Calculated properties

| Formula | Space group | Case | expt. | Method | ΔHf [eV atom⁻¹] |
|---|---|---|---|---|---|
| Mn2RuC6P6 | P-31m | - | - | PBEsol | 1.1 |
| La3LuSe6 | Pnnm | - | - | r2SCAN+D4 | -2.3 |
| In1.25Lu0.75O3 | Ia-3 | statistically disordered mixed crystal | - | r2SCAN | -2.6 |
| ThSn2 | Cmcm | - | - | r2SCAN | -0.6 |
| AgHg3 | P-6m2 | - | - | LDA | 0.0 |
| Pt2Te | C2/m | - | - | r2SCAN | -0.2 |
| B4C | C2 | - | B4C (R-3m): formation enthalpy -71 kJ/mol (298 K) | r2SCAN+rVV10 | -0.1 |
| Ca8PdAg2 | Cm | - | - | r2SCAN | -0.2 |